GaSn$_2$Bi (P4/mmm) was studied in r²SCAN+rVV10, where its hyperbolic bandwidth equals 0.00 eV and its absorptive part ε$_2$ of the interband dielectric function averaged from 800 to 2500 nm equals 69.
Within r²SCAN, Cu$_2$Au$_2$Bi (P4/mbm) is found to have a hyperbolic bandwidth of 0.00 eV and an absorptive part ε$_2$ of the interband dielectric function averaged from 800 to 2500 nm of 40.
Ba2CuAg3Sb4 (P-4m2) was studied in r²SCAN+rVV10, where its hyperbolic bandwidth equals 0.53 eV and its absorptive part ε$_2$ of the interband dielectric function averaged from 800 to 2500 nm equals 11.
Sr$_3$ScTa$_2$O$_9$ (P$\bar{3}$m1) was studied in r²SCAN, where its hyperbolic bandwidth equals 0.00 eV and its absorptive part ε$_2$ of the interband dielectric function averaged from 800 to 2500 nm equals 0.17.
Within r²SCAN, ordered CaAg$_2$In$_{0.5}$Al$_{1.5}$ (P$\bar{4}$m2) is found to have a hyperbolic bandwidth of 0.00 eV and an absorptive part ε$_2$ of the interband dielectric function averaged from 800 to 2500 nm of 33.
In$_3$Sn (Immm) was studied in r²SCAN, where its hyperbolic bandwidth equals 0.00 eV and its absorptive part ε$_2$ of the interband dielectric function averaged from 800 to 2500 nm equals 72.
In$_5$Ga$_6$Sn (C2/m) was studied in r²SCAN, where its hyperbolic bandwidth equals 0.00 eV and its absorptive part ε$_2$ of the interband dielectric function averaged from 800 to 2500 nm equals 60.
La$_4$Ga$_2$N (I4/mmm) was studied in r²SCAN, where its hyperbolic bandwidth equals 0.01 eV and its absorptive part ε$_2$ of the interband dielectric function averaged from 800 to 2500 nm equals 29.
Within r²SCAN, La$_5$PtAg$_4$ (P4/mmm) is found to have a hyperbolic bandwidth of 0.00 eV and an absorptive part ε$_2$ of the interband dielectric function averaged from 800 to 2500 nm of 23.
Mg$_2$In$_3$Bi$_2$ (C2/m) was studied in r²SCAN+rVV10, where its hyperbolic bandwidth equals 0.00 eV and its absorptive part ε$_2$ of the interband dielectric function averaged from 800 to 2500 nm equals 63.
Within r²SCAN, BaAg$_2$Zn$_4$ (I4/mmm) is found to have a hyperbolic bandwidth of 0.00 eV and an absorptive part ε$_2$ of the interband dielectric function averaged from 800 to 2500 nm of 37.
Within r²SCAN, Sr$_5$In$_4$Sn (P4/mmm) is found to have a hyperbolic bandwidth of 0.00 eV and an absorptive part ε$_2$ of the interband dielectric function averaged from 800 to 2500 nm of 23.
Tl$_8$Pb (I4/mmm) was studied in r²SCAN, where its hyperbolic bandwidth equals 0.00 eV and its absorptive part ε$_2$ of the interband dielectric function averaged from 800 to 2500 nm equals 32.
LaNiPdAl (P$\bar{3}$m1) was studied in r²SCAN, where its hyperbolic bandwidth equals 0.00 eV and its absorptive part ε$_2$ of the interband dielectric function averaged from 800 to 2500 nm equals 33.
Within r²SCAN, Hf$_2$NbCu (P4/mmm) is found to have a hyperbolic bandwidth of 0.00 eV and an absorptive part ε$_2$ of the interband dielectric function averaged from 800 to 2500 nm of 41.
Within r²SCAN, Ba$_2$AuIn (P4/mmm) is found to have a hyperbolic bandwidth of 0.00 eV and an absorptive part ε$_2$ of the interband dielectric function averaged from 800 to 2500 nm of 34.
Sr$_3$BO$_5$ (I4/mcm) was studied in r²SCAN, where its hyperbolic bandwidth equals 0.00 eV and its absorptive part ε$_2$ of the interband dielectric function averaged from 800 to 2500 nm equals 2.4.
Within r²SCAN, BaCa$_2$Mg$_3$ (P4/mmm) is found to have a hyperbolic bandwidth of 0.00 eV and an absorptive part ε$_2$ of the interband dielectric function averaged from 800 to 2500 nm of 21.
Within r²SCAN, TaVAl$_2$ (I4/mmm) is found to have a hyperbolic bandwidth of 0.00 eV and an absorptive part ε$_2$ of the interband dielectric function averaged from 800 to 2500 nm of 43.
Within r²SCAN, Li2Mg2NiRhIn2 (P-4m2, tetragonal) is found to have a hyperbolic bandwidth of 0.00 eV and an absorptive part ε$_2$ of the interband dielectric function averaged from 800 to 2500 nm of 20.
LaAcTh$_2$As$_4$ (P2/m) was studied in r²SCAN+rVV10, where its hyperbolic bandwidth equals 0.00 eV and its absorptive part ε$_2$ of the interband dielectric function averaged from 800 to 2500 nm equals 0.79.
HfPdZn$_4$ (P6/mmm) was studied in r²SCAN, where its hyperbolic bandwidth equals 0.00 eV and its absorptive part ε$_2$ of the interband dielectric function averaged from 800 to 2500 nm equals 40.
Within r²SCAN, Mg$_5$HfIr$_6$ (Cmmm) is found to have a hyperbolic bandwidth of 0.00 eV and an absorptive part ε$_2$ of the interband dielectric function averaged from 800 to 2500 nm of 14.
Within r²SCAN, La2Ag2Au (Amm2) is found to have a hyperbolic bandwidth of 0.00 eV and an absorptive part ε$_2$ of the interband dielectric function averaged from 800 to 2500 nm of 43.
Within r²SCAN, Ag$_5$Ga$_3$ (Pmm2) is found to have a hyperbolic bandwidth of 0.00 eV and an absorptive part ε$_2$ of the interband dielectric function averaged from 800 to 2500 nm of 52.
Cu$_2$Al (Cmcm) was studied in r²SCAN, where its hyperbolic bandwidth equals 0.00 eV and its absorptive part ε$_2$ of the interband dielectric function averaged from 800 to 2500 nm equals 15.
Ca2MgCu3Ga4 (P-4m2) was studied in r²SCAN, where its hyperbolic bandwidth equals 0.00 eV and its absorptive part ε$_2$ of the interband dielectric function averaged from 800 to 2500 nm equals 30.
Ca$_2$InSn$_5$ (Pbam) was studied in r²SCAN, where its hyperbolic bandwidth equals 0.00 eV and its absorptive part ε$_2$ of the interband dielectric function averaged from 800 to 2500 nm equals 71.
Within r²SCAN, BaNi2Si2 (I4/mmm) is found to have a hyperbolic bandwidth of 0.00 eV and an absorptive part ε$_2$ of the interband dielectric function averaged from 800 to 2500 nm of 19.
Y5Au4Al (P4/mmm) was studied in r²SCAN, where its hyperbolic bandwidth equals 0.00 eV and its absorptive part ε$_2$ of the interband dielectric function averaged from 800 to 2500 nm equals 37.
LaNiAgGa$_2$ (P4/nmm) was studied in r²SCAN, where its hyperbolic bandwidth equals 0.00 eV and its absorptive part ε$_2$ of the interband dielectric function averaged from 800 to 2500 nm equals 39.
CaMg14Hf (P-6m2) was studied in r²SCAN, where its hyperbolic bandwidth equals 0.00 eV and its absorptive part ε$_2$ of the interband dielectric function averaged from 800 to 2500 nm equals 63.